DFT results

* Ga15ScAg16Se24S8 (P1, #1): DFT-HSE06 unit cell volume 1562 Å³, number of formula units Z 1, volume per atom 24.40 Å³
* FeSrOTe (Cmcm, #63): DFT-PBEsol unit cell volume 346.3 Å³, number of atoms in the cell 16
* ThCr2Si2-type Ni2PrAs2: DFT-r2SCAN volume of the unit cell 168.7 Å³, number of formula units Z 2
* NaTlS2 (Fdd2): DFT-r2SCAN unit cell volume (32 atoms) 774.4 Å³
* Ag2CuLi3At6 (P31m, #157): DFT-r2SCAN volume of the unit cell 432.2 Å³, number of atoms in the cell 12
* ReSSe (R3m, #160): r²SCAN+rVV10 (remark: doubtful: it relaxed to a cell whose proportions differ from the given one's by over 8%) cell volume V (hexagonal axes, Z = 3) 176.8 Å³
* BiTaLi6O8 (Fmm2, #42): DFT-HSE06 unit cell volume 1246 Å³, number of atoms in the cell 128
* Ga3ScCu4O8 (P-3m1, #164): DFT-PBEsol unit cell volume 181.8 Å³, number of formula units Z 1